Computed values

Sc2PC (R-3m) / N12 / average DOS within approximately ±0.2 eV of the Fermi level: 0.336 states/eV per atom / average vF: 6.034 10⁵ m/s / intraband plasma frequency ωp (isotropic average): 4.955 eV / ωp (basal plane): 5.785 eV / c-axis Drude plasma frequency: 2.598 eV / product of resistivity and electron mean free path, averaged over directions: 13.28 10⁻¹⁶ Ω m²
NbMo3CN3 (P3m1) / DFT-r2SCAN / average DOS within approximately ±0.2 eV of the Fermi level: 0.309 states/eV per atom
Rh4Ir2In2BC (No. 139), on the lattice of Rh4Ni2In2BC / WC / average DOS within approximately ±0.2 eV of the Fermi level: 0.479 states/eV per atom
Au2AgAl (No. 166) / DFT (LDA) / average DOS within approximately ±0.2 eV of the Fermi level: 0.235 states/eV per atom / average vF: 8.701 10⁵ m/s
rock-salt CoO (No. 225), -1.6% biaxial strain in the (110) plane / DFT-PBEsol (remark: not the ground state) / average DOS within approximately ±0.2 eV of the Fermi level: 1.900 states/eV per atom / average vF: 1.418 10⁵ m/s / near-EF spin polarization: -69.79 % / maximum site-projected spin moment: 2.382 μB / energy difference ΔE with respect to the unstrained lattice: -1.566 meV atom⁻¹ / direction-averaged in-plane stress σip (positive for tension): 0.561 GPa [experimental value: unstrained CoO (NaCl type, Fm-3m): ordered moment = 3.8 μB (for Co, extrapolated to 0 K)]
Sr2Mn4Si3Ge (Amm2), at 6 GPa / BEEF-vdW / average DOS within approximately ±0.2 eV of the Fermi level: 0.596 states/eV per atom / near-EF spin polarization: -30.55 % / maximum site-projected spin moment: 2.012 μB
Pd3Cu2Ge (No. 65), -3% uniaxial strain along [010] / SOGGA / average DOS within approximately ±0.2 eV of the Fermi level: 0.256 states/eV per atom / energy difference ΔE with respect to the unstrained lattice: 4.793 meV atom⁻¹ / stress along the uniaxial loading direction (positive for tension): -3.765 GPa
La2TiNbGe2 (No. 115), +1% biaxial strain in the (001) plane / HISS / average DOS within approximately ±0.2 eV of the Fermi level: 0.512 states/eV per atom / energy difference ΔE with respect to the unstrained lattice: 2.843 meV atom⁻¹ / direction-averaged in-plane stress σip (positive for tension): 1.723 GPa
EuAg4Sb2 (No. 166) / DFT-HSE06 / average DOS within approximately ±0.2 eV of the Fermi level: 0.110 states/eV per atom / near-EF spin polarization: 19.77 % / maximum site-projected spin moment: 7.000 μB
Cu2In (No. 15) / DFT-HSE06 / average DOS within approximately ±0.2 eV of the Fermi level: 0.249 states/eV per atom
Pd2MnGa (No. 225), on the lattice of Co2MnGa / r2SCAN-L / average DOS within approximately ±0.2 eV of the Fermi level: 0.438 states/eV per atom / average vF: 6.056 10⁵ m/s / near-EF spin polarization: -23.93 % / maximum site-projected spin moment: 3.512 μB
TiRhCu (I4mm) / DFT-r2SCAN / average DOS within approximately ±0.2 eV of the Fermi level: 0.395 states/eV per atom / average vF: 3.165 10⁵ m/s
W2RuNi2Si4(11-20) surface (No. 156), 7.8 Å film / DFT-PBEsol / average DOS within approximately ±0.2 eV of the Fermi level: 0.525 states/eV per atom
Ni3Al3Si (R-3m) / optB86b-vdW / average DOS within approximately ±0.2 eV of the Fermi level: 0.334 states/eV per atom
Pt2CuGa (P4/mmm), on the lattice of Pt2CuAl / HISS / average DOS within approximately ±0.2 eV of the Fermi level: 0.169 states/eV per atom / average vF: 8.432 10⁵ m/s
W2Ru5Ni (No. 38), +1% biaxial strain in the (001) plane / r2SCAN+SOC / average DOS within approximately ±0.2 eV of the Fermi level: 0.663 states/eV per atom